PdAu<sub>3</sub>Zn<sub>2</sub> (#12) by r²SCAN => CIELAB lightness L* 85, redness (a*) 2, colour coordinate b* 9, C* value in CIELAB color space 9
ScTi4S8 (R-3m) by r²SCAN => heat of formation -1.71 eV atom⁻¹
TiNb<sub>2</sub>Pt (#40) by r²SCAN => volume-normalized absorption cross section of a small nanosphere in water (400–700 nm) 11 μm²/μm³, volume-normalized absorption cross section of a small nanosphere in water (700–1350 nm) 2.7 μm²/μm³
LaMgOsO6 (P312) by r²SCAN => saturation magnetization 0.097 T, spin polarization of the density of states at the Fermi level 100 %
CsPSSe<sub>2</sub>(110) slab (#71), 5.7 Å thick film by LDA (remark: doubtful: it includes the strain energy of another functional's geometry) => surface energy per unit area 0.13 J/m²
K<sub>2</sub>Pa<sub>2</sub>O<sub>5</sub>F<sub>2</sub> (#139) by HSE06 => computed band-gap energy 4.73 eV
Pm-3m potassium nickel trifluoride (100)/Fd-3m germanium(100) junction by r²SCAN+rVV10 with HSE06 band edges => valence band offset of KNiF<sub>3</sub> with respect to Ge -3.80 eV, conduction band offset of KNiF<sub>3</sub> with respect to Ge 1.77 eV
Au<sub>3</sub>TaTe<sub>4</sub> (#215) by r²SCAN+rVV10 => density ρ 8.85 g/cm^3, ΔE vs. competing phases 4 meV per atom, crystal binding energy relative to isolated atoms 3.87 eV atom⁻¹
Fe<sub>2</sub>RhAu (#139) by r²SCAN => mean atoms-in-molecules (AIM) basin volume for Fe 10.8 Å^3, mean atoms-in-molecules (AIM) basin volume for Rh 16.2 Å^3, mean atoms-in-molecules (AIM) basin volume for Au 18.3 Å^3
Y<sub>6</sub>SbP<sub>2</sub>Se<sub>3</sub> (#12) by r²SCAN => volume-normalized absorption cross section of a small nanosphere in water (400–700 nm) 11 μm²/μm³, volume-normalized absorption cross section of a small nanosphere in water (700–1350 nm) 21 μm²/μm³
Au2TiIn (Fm-3m) by r²SCAN => density of states at the Fermi level 0.38 per eV per atom
C<sub>10</sub>H<sub>6</sub>N<sub>4</sub>O<sub>5</sub>Zn (#2) by r²SCAN+rVV10 => N 2p orbital occupancy per atom 3.3, occupied N 2p band center relative to the valence band maximum -5.48 eV, H 1s orbital occupancy per atom 0.5, occupied H 1s band center relative to the valence band maximum -7.65 eV